DFT results

At the r2SCAN meta-GGA level, TaLuRa2O6 (Fm-3m, cubic) shows a unit cell volume (40 atoms) of 607.6 Å³ and a volume per atom of 15.19 Å³.

According to HSE06 hybrid DFT, AgIrBa2N (P4/mmm, tetragonal) has a unit cell volume (5 atoms) of 127.2 Å³.

At the r²SCAN+U+rVV10 level, ThCoI6 (C2, monoclinic) shows a unit cell volume (16 atoms) of 643.8 Å³.

According to r²SCAN+rVV10, RuAu2F8 (P-1, triclinic) has a unit cell volume (Z = 1) of 157.2 Å³.

At the DFT-LDA level, cobalt(III) oxide (Ia-3, cubic) shows a unit cell volume (Z = 16) of 669.4 Å³ and a volume per atom of 8.367 Å³.

At the DFT-LDA level, tantalum nickel sulfide (Cmcm, orthorhombic) shows a unit cell volume (32 atoms) of 574.5 Å³.

At the r2SCAN meta-GGA level, Rh5TiScP2 (P4/mmm, tetragonal) shows a unit cell volume of 129.3 Å³ and a number of formula units Z of 1.

According to r2SCAN meta-GGA, Al6Ba3Si2O16 (P1, triclinic) has a unit cell volume of 403.9 Å³ and a number of formula units Z of 1.

At the r2SCAN meta-GGA level, Zr13Sc3 (Amm2, orthorhombic) shows a unit cell volume (Z = 2) of 751.0 Å³.

According to DFT-LDA, lithium bismuthate (R-3c, rhombohedral) has a unit cell volume (hexagonal axes, 30 atoms) of 360.5 Å³ and a volume per atom of 12.02 Å³.

According to PET-MAD-S 1.6+D3(BJ) (machine-learned potential), tetragonal potassium bifluoride has a unit cell volume of 208.7 Å³ and a number of formula units Z of 4.

According to DFT (PBEsol), Fe5As (Cmmm, orthorhombic) has a unit cell volume of 134.3 Å³ and a number of formula units Z of 2.